We ran PET-MAD-S 1.6 (machine-learned potential) on RbCaH3 (Pm-3m, cubic) and found that its cell volume V is 92.06 Å³ and its number of atoms in the cell is 5.

When molybdenite (MoS2) (P6_3/mmc, hexagonal) is calculated with r²SCAN+rVV10, the cell volume V (Z = 2) is 109.3 Å³.

When Ga5Sb3O12 (Ia-3d, cubic) is calculated with r²SCAN, the unit cell volume (160 atoms) is 1917 Å³ and the volume per atom is 11.98 Å³.

We ran vdW-DF-cx on YGaC (Cmcm) and found that its volume of the conventional unit cell is 188.4 Å³, its number of formula units Z is 4 and its volume per atom is 15.70 Å³.

We ran PBEsol on Nb3VN5 (Cm, monoclinic) and found that its unit cell volume (Z = 2) is 190.1 Å³.

We ran r²SCAN+rVV10 on As2SeS2 (Cc, monoclinic) and found that its unit cell volume (Z = 4) is 528.2 Å³.

We ran SevenNet-0 (machine-learned potential) on TiNbNi (Ima2) and found that its unit cell volume is 183.6 Å³ and its number of atoms in the cell is 12.

We ran r²SCAN+rVV10 on NaNbTe2 (P6_3/mmc, hexagonal) and found that its unit cell volume is 200.8 Å³ and its number of formula units Z is 2.

When Ba4AsCl5 (Immm, orthorhombic) is calculated with r²SCAN, the volume of the conventional unit cell is 732.7 Å³, the number of atoms in the cell is 20 and the volume per atom is 36.63 Å³.

We ran r²SCAN+D3(BJ)-ATM on SrGa4O7 (C2/c) and found that its volume of the conventional unit cell (48 atoms) is 678.4 Å³.

When Ge7C (Pmm2, orthorhombic) is calculated with r²SCAN, the unit-cell volume (8 atoms) is 157.9 Å³.

We ran PBEsol on Y3GeN (Pm-3m) and found that its cell volume is 101.4 Å³ and its number of formula units Z is 1.

We ran r²SCAN on YThPd2Sn2 (P3m1, trigonal) and found that its unit cell volume is 141.0 Å³, its number of formula units Z is 1 and its volume per atom is 23.50 Å³.

We ran rev-vdW-DF2 on TlOCl (Pmmn) and found that its unit cell volume is 128.4 Å³ and its number of formula units Z is 2.

When Ca2Cu2In (Immm, orthorhombic) is calculated with r²SCAN, the unit cell volume is 222.8 Å³ and the number of formula units Z is 2.

When ZrTaMo2Ge2 (P4mm, tetragonal) is calculated with r²SCAN, the volume of the unit cell is 101.2 Å³ and the number of formula units Z is 1.

We ran PBE on Na3LiI4 (Pm-3m) and found that its cell volume (8 atoms) is 265.4 Å³.

We ran r²SCAN on ScGa2Al2N5 (R3m, rhombohedral) and found that its unit-cell volume (hexagonal axes, 30 atoms) is 347.4 Å³ and its volume per atom is 11.58 Å³.

We ran r²SCAN on AlB2N3 (P3m1, trigonal) and found that its unit cell volume is 44.36 Å³, its number of formula units Z is 1 and its volume per atom is 7.394 Å³.

When Zn2Ga4Sn (C2/m, monoclinic) is calculated with r²SCAN, the unit cell volume (14 atoms) is 258.3 Å³.

We ran SevenNet-l3i5 (machine-learned potential) on ZnGaSnBi3 (Imm2, orthorhombic) and found that its cell volume is 422.6 Å³, its number of atoms in the cell is 12 and its volume per atom is 35.22 Å³.

We ran r²SCAN+rVV10 on W2MoTe6 (P3m1, trigonal) and found that its conventional cell volume (Z = 1) is 233.0 Å³.

We ran mBEEF on MgSbTe2I (C2/m, monoclinic) and found that its volume of the unit cell (Z = 4) is 688.2 Å³.

We ran PBEsol on V4Mo3Ru2 (P-3m1, trigonal) and found that its unit cell volume is 123.8 Å³, its number of formula units Z is 1 and its volume per atom is 13.75 Å³.

When Ba5In4Te4S7 (Imm2, orthorhombic) is calculated with optB88-vdW, the cell volume (40 atoms) is 1280 Å³.

When Bi6RuO12 (R-3, rhombohedral) is calculated with r²SCAN, the unit cell volume (hexagonal axes, Z = 3) is 854.4 Å³.

When InGaAs2 (R-3m) is calculated with HISS, the conventional cell volume (hexagonal axes) is 613.1 Å³ and the number of formula units Z is 6.

We ran HSE06 on Ta3PtN (Pm-3m, cubic) and found that its unit cell volume is 73.54 Å³ and its number of atoms in the cell is 5.

We ran r²SCAN on Ti2Ni2PdPtAl2 (P-4m2, tetragonal) and found that its cell volume is 110.9 Å³ and its number of atoms in the cell is 8.

We ran PBEsol on C49 TiSi2 and found that its unit cell volume (12 atoms) is 167.0 Å³ and its volume per atom is 13.91 Å³.

When tetragonal LaOCl (P4/nmm) is calculated with PET-OMat-S+D3(BJ) (machine-learned potential), the unit cell volume (6 atoms) is 115.4 Å³.

When LiYC3Te2 (P21/m) is calculated with r²SCAN, the conventional cell volume (28 atoms) is 587.7 Å³.